YAcPuO₆ (space group No. 163) was studied in DFT-r2SCAN, where its electron eff. mass (ab plane) equals 25 m₀ and its electron m* (∥ c) equals 27 m₀. K₂MnP₂O₇ (space group No. 14) was studied in r²SCAN+U, where its effective electron mass at 4° to the ab-plane normal equals 0.51 m₀, its b-axis electron effective mass equals 0.52 m₀ and its electron effective mass in a direction tilted 4 degrees from the a axis equals 0.53 m₀. C10H4N4S4 (space group P21/c) was studied in r²SCAN+rVV10, where its electron effective mass along a direction 21° from [101] equals 2.9 m₀, its b-axis electron effective mass equals 5.9 m₀ and its electron effective mass in a direction tilted 29 degrees from the a axis equals 11 m₀.